Calculated properties

At the DFT (r2SCAN) level, neutral V(O) in orthorhombic Sr2TaO3N [Cmcm] (site 4a at 0 0 0, O-rich) shows an unrelaxed defect formation energy of 6.53 eV.
At the DFT (r2SCAN) level, neutral V(Sr) in tetragonal SrNi2As2 [I4/mmm] (Sr-rich) shows an unrelaxed defect formation energy of 3.45 eV and a change in net magnetisation of 0.0 Bohr magnetons.
According to DFT (r2SCAN), neutral V(Al) in tetragonal WPt9Al2 [P4/mmm] (Al-rich) has an unrelaxed defect formation energy of 2.94 eV and a change in net magnetisation of 0.0 Bohr magnetons.
According to DFT (r2SCAN), neutral V(Se) in orthorhombic copper germanium selenide (site 2b at 0 0.5 0.26, Se-rich) has an unrelaxed defect formation energy of 2.59 eV and a change in net magnetisation of 0.0 Bohr magnetons.